Calculated properties

AgO5PaSi (C2/c) / r²SCAN shifted to the HSE06 gap / onset of direct absorption at 1 per μm 4.65 eV / computed onset above band gap 0.14 eV / onset of direct absorption at 10 per μm 5.01 eV / direct absorption at 589 nm 0.00 per μm / efficiency of an ideal solar cell 0.5 μm thick by direct absorption 0.0 %
AgHgSI (P212121) / r²SCAN+rVV10 / rms displacement at 298 K (Ag, a) 0.256 Å / rms displacement at 298 K (Ag, b) 0.216 Å / rms displacement at 298 K (Ag, c) 0.241 Å / rms displacement at 298 K (Hg, a) 0.153 Å / rms displacement at 298 K (Hg, b) 0.195 Å / rms displacement at 298 K (Hg, c) 0.206 Å
rock-salt MnO / r²SCAN+U / shear modulus 68 GPa / Young's modulus 179 GPa [experimental value: shear modulus = 68.49 GPa (rock salt, single crystal, 296 K, Hill average from single-crystal constants, ultrasonic pulse), Young's modulus = 173 GPa (cubic, polycrystal, 293 K)]
ordered Ge0.5Si0.5Se2 (P2_1/c) / r²SCAN+rVV10 / volume 26.8 Å³ per atom